First-principles data

PmTa26C27 (promethium tantalum carbide) (P-3m1) was studied in r²SCAN, where its unit-cell volume (54 atoms) equals 610.2 Å³.
Within r²SCAN+rVV10, Ag5SbS4Cl2 (Amm2) is found to have a unit-cell volume of 540.0 Å³, a number of atoms in the cell of 24 and a volume per atom of 22.50 Å³.
intermetallic FeCo2Ir2 (P63/mmc) was studied in r²SCAN, where its unit cell volume (10 atoms) equals 126.2 Å³ and its volume per atom equals 12.62 Å³.
cesium hexachlororhenate (Cs2ReCl6) (Fm-3m) was studied in PBE, where its cell volume equals 1178 Å³, its number of formula units Z equals 4 and its volume per atom equals 32.72 Å³.
cotunnite-type thorium disulfide was studied in rev-vdW-DF2, where its unit-cell volume (Z = 4) equals 266.8 Å³.
CeCoC2 (Cc) was studied in r²SCAN, where its unit cell volume (Z = 4) equals 204.3 Å³ and its volume per atom equals 12.77 Å³.
Ba3NiAu (C2/m) was studied in r²SCAN+rVV10, where its unit cell volume equals 786.6 Å³, its number of formula units Z equals 4 and its volume per atom equals 39.33 Å³.
intermetallic Mo4RhPt (F-43m) was studied in LDA, where its conventional cell volume (24 atoms) equals 362.1 Å³.
SrMg5P4 (P-3m1) was studied in PBEsol, where its conventional cell volume equals 209.6 Å³, its number of atoms in the cell equals 10 and its volume per atom equals 20.96 Å³.
Within r²SCAN, intermetallic NiZnGa2 (P42/mnm) is found to have a volume of the conventional unit cell (16 atoms) of 241.6 Å³.
Bi12GeO20 (I23) was studied in HSE06, where its cell volume (Z = 2) equals 1066 Å³.
Al3GaAs4 (aluminum gallium arsenide) (P-43m) was studied in PBEsol, where its unit cell volume equals 183.0 Å³ and its number of formula units Z equals 1.